First-principles data

r²SCAN run on Y2Zr2O5S2 [I4/mmm] finished: elastic shear modulus = 53.4 GPa, elastic modulus (E) = 142 GPa, negative ratio of transverse to axial strain = 0.33, ρ = 4.57 g/cm^3, bulk modulus (K) = 138 GPa, universal anisotropic index = 0.91
r2SCAN+rVV10 run on Ag₃HfTe₈Y₃ [R-3m] finished: elastic shear modulus = 16.5 GPa, elastic modulus (E) = 44.4 GPa, negative ratio of transverse to axial strain = 0.34, ρ = 6.58 g/cm^3, bulk modulus (K) = 47.2 GPa, universal anisotropic index = 1.3
r2SCAN+rVV10 run on C₂₄H₁₉NO₅S [P1] finished: elastic shear modulus = 6.1 GPa, elastic modulus (E) = 15.9 GPa, negative ratio of transverse to axial strain = 0.30, ρ = 1.50 g/cm^3, bulk modulus (K) = 12.6 GPa, universal anisotropic index = 1.6
r²SCAN run on barium hexafluorozirconate (BaZrF₆) [Cmme] finished: elastic shear modulus = 27.1 GPa, elastic modulus (E) = 71.2 GPa, negative ratio of transverse to axial strain = 0.32, ρ = 4.74 g/cm^3, bulk modulus (K) = 54.5 GPa, universal anisotropic index = 4.3
r2SCAN+rVV10 run on Al₁₅As₂₀BIn₄ [P1] finished: elastic shear modulus = 42 GPa, elastic modulus (E) = 105 GPa
r²SCAN run on CsGaTe₂ [I-42d] finished: elastic shear modulus = 10 GPa, elastic modulus (E) = 25 GPa
r2SCAN+rVV10 run on As₄Ba₃Cu₂Zn₂ [P-3m1] finished: elastic shear modulus = 37.1 GPa, elastic modulus (E) = 92.2 GPa, negative ratio of transverse to axial strain = 0.24, ρ = 6.03 g/cm^3, bulk modulus (K) = 59.9 GPa, universal anisotropic index = 0.17
r²SCAN run on Ag₂BaGeIn [Imm2] finished: elastic shear modulus = 24.0 GPa, elastic modulus (E) = 62.7 GPa, negative ratio of transverse to axial strain = 0.31, ρ = 7.21 g/cm^3, bulk modulus (K) = 53.6 GPa, universal anisotropic index = 0.64
r²SCAN run on Ru₂Y₃Zn₉ [Immm] finished: elastic shear modulus = 38.6 GPa, elastic modulus (E) = 102 GPa, negative ratio of transverse to axial strain = 0.32, ρ = 7.24 g/cm^3, bulk modulus (K) = 92.7 GPa, universal anisotropic index = 1.1
r²SCAN run on AgBiS₄Zr [Imma] finished: elastic shear modulus = 22.9 GPa, elastic modulus (E) = 61.4 GPa, negative ratio of transverse to axial strain = 0.34, ρ = 5.23 g/cm^3, bulk modulus (K) = 63.0 GPa, universal anisotropic index = 0.60
r²SCAN run on elpasolite Rb2NaAlF6 [Fm-3m] finished: elastic shear modulus = 30 GPa, elastic modulus (E) = 75 GPa
r2SCAN+U run on CuLiO [I4/mmm] finished: elastic shear modulus = 34 GPa, elastic modulus (E) = 90 GPa